| crystal | space group | functional | remark | calculated band gap [eV] |
|---|---|---|---|---|
| Ba2MnNbO6 | Fm-3m | TM | not the ground state | 0.00 |